According to r2SCAN, CoNiPd (I4mm, #107) has a volume of the unit cell of 73.20 Å³ and a number of atoms in the cell of 6.